Simulation summary

crystal; symmetry; method; remark; result
AlGa2AsSe3; No. 8; HSEsol; -; "calculated least direct gap 1.43 eV; density 4.75 g/cm³; energy above competing phases 36 meV/atom"
Mg2MnO4; P4122; HSE06; -; calculated least direct gap 4.09 eV
LiCdScCl6; P-31c; HSE06; -; "calculated least direct gap 5.21 eV; calculated band gap with spin-orbit coupling 5.20 eV"
barium neodymium protactinium arsenide Ba2NdPaAs4; No. 10; HSE06; 4f levels left out; calculated least direct gap 0.50 eV
lithium cerium yttrium sulfide Li3CeY2S6; No. 12; HSE06; -; calculated least direct gap 2.69 eV
calcium indium selenide CaIn2Se4; No. 97; HSE06; -; "calculated least direct gap 2.55 eV; calculated band gap with spin-orbit coupling 2.35 eV"
cesium copper molybdenum sulfide Cs2CuMoS4; No. 70; HSE06; -; calculated least direct gap 1.21 eV
thallium protactinium oxide TlPaO3; No. 221; HSE06; -; calculated least direct gap 4.20 eV